According to VASP (PBEsol), Si, doped with 10^19.55 cm⁻³ B, grown at 1200 °C has a log10 of the p-type carrier density in 1/cm³ of 19.55, a thermal ionisation energy of the acceptor of 0.0263 eV, a log10 of the solubility limit in cm⁻³ of 20.22 and a chemical-potential supersaturation of -0.237 eV.
According to DFT-PBE, ordered Cs₀.₂₅Rb₀.₂₅Na₀.₅HO (No. 8) has a formation enthalpy of -1.3 eV/atom.